Calculated properties

| compound | symmetry | functional | states at the Fermi level [per eV per atom] |
|---|---|---|---|
| MgZn4In | F-43m, no. 216 | r²SCAN | 0.37 |
| CoRuAl2 | P4/mmm, no. 123 | r²SCAN | 0.48 |